1. PaP₂S₆ (P4₂/m, No. 84): r2SCAN+rVV10 unit-cell volume 461.9 Å³, number of formula units Z 2